Computed values

| Crystal | Symmetry | System | Theory | Remark | Dissolution energy from the elemental solute [eV] |
|---|---|---|---|---|---|
| ErCd3 | Cmcm | single aluminum impurity atom | r²SCAN | it replaces Cd; with a chemical potential of -0.17 eV for the replaced atom | -0.14 |